Calculated properties

When Be2UO5 (space group R-3m) is calculated with r²SCAN+rVV10, the shear modulus is 76 GPa and the Young modulus is 176 GPa.
When Br2 Ho1 O2 Sc1 (space group Amm2, no. 38) is calculated with r²SCAN+rVV10, the shear modulus is 27.2 GPa and the Young modulus is 67.5 GPa.
When copper tantalum telluride (space group P-43m, no. 215) is calculated with r²SCAN+rVV10, the shear modulus is 25 GPa and the Young modulus is 61 GPa.
We ran r²SCAN+rVV10 on Cs1 F3 In1 (space group Fm-3m, no. 225) and found that its shear modulus is 13.7 GPa and its Young modulus is 37 GPa.
When SrHgSn (space group P3m1) is calculated with DFT (r2SCAN), the shear modulus is 23.9 GPa and the Young modulus is 59.3 GPa.
When Al2 Cu5 Mg1 (space group P4/mmm, no. 123) is calculated with DFT-PBE, the shear modulus is 43.4 GPa and the Young modulus is 115 GPa.
When Ce2 Np1 O6 (space group P-3m1, no. 164) is calculated with DFT (r2SCAN), the shear modulus is 75 GPa and the Young modulus is 199 GPa.
We ran DFT-PBE on B1 Fe1 Re1 (space group Pnma, no. 62) and found that its shear modulus is 159.6 GPa and its Young modulus is 416 GPa.
We ran DFT (r2SCAN) on Sc4Hf3O12 (space group P-1) and found that its shear modulus is 81 GPa and its Young modulus is 214 GPa.
When Au2 Hg1 Mg3 (space group P4/mmm, no. 123) is calculated with DFT (r2SCAN), the shear modulus is 30 GPa and the Young modulus is 79 GPa.
When Li2CuP (space group P63/mmc) is calculated with DFT (r2SCAN), the shear modulus is 50 GPa and the Young modulus is 119 GPa.
We ran DFT (r2SCAN) on ReNiIr (space group Ama2) and found that its shear modulus is 140 GPa and its Young modulus is 370 GPa.
When Co1 Ni1 Re2 Si2 (space group Cmcm, no. 63) is calculated with DFT (r2SCAN), the shear modulus is 154.1 GPa and the Young modulus is 397 GPa.
We ran DFT (r2SCAN) on Sc2AlF9 (space group P-3m1) and found that its shear modulus is 52 GPa and its Young modulus is 134 GPa.
When V4WN5 (space group P-6m2) is calculated with DFT-PBE, the shear modulus is 255.3 GPa and the Young modulus is 611 GPa.
We ran r²SCAN+rVV10 on NaSr2Cu3As3 (space group P-62m) and found that its shear modulus is 35.2 GPa and its Young modulus is 88.9 GPa.